Calculated properties

## TiCu3 (Pmmn)
r²SCAN results
conventional cell volume: 101.2 Å³
number of formula units Z: 2
volume per atom: 12.65 Å³

## Sn2GeSi (P-4m2)
MACE-MPA-0 (machine-learned potential) results
conventional cell volume (4 atoms): 111.3 Å³

## InIrLi2 (F-43m)
AM05 results
conventional cell volume (Z = 4): 240.4 Å³

## BeSeO4 (I-4)
r²SCAN results
conventional cell volume: 154.9 Å³
number of atoms in the cell: 12

## Re2Sc3Si3 (Cmcm)
r²SCAN results
conventional cell volume: 547.5 Å³
number of formula units Z: 4
volume per atom: 17.11 Å³

## Zr2SiGe (Pmn21)
GGA-PBEsol results
conventional cell volume: 142.4 Å³
number of formula units Z: 2

## Bi2Na2S3Te (Cm)
GGA-PBE results
conventional cell volume: 426.5 Å³
number of atoms in the cell: 16

## Ru5Ta (P-62m)
r²SCAN results
conventional cell volume (Z = 1): 85.14 Å³
volume per atom: 14.19 Å³

## TiPtS4 (P-3m1)
r²SCAN+rVV10 results
conventional cell volume: 115.8 Å³
number of atoms in the cell: 6

## V2MoZr3Si3 (Amm2)
r²SCAN results
conventional cell volume: 301.3 Å³
number of formula units Z: 2
volume per atom: 16.74 Å³

## ZnGePAs (R3m)
PET-OMAD-S (machine-learned potential) results
conventional cell volume (hexagonal axes): 255.0 Å³
number of formula units Z: 3

## Al5Zr3 (I4/mmm)
r²SCAN results
conventional cell volume: 291.7 Å³
number of atoms in the cell: 16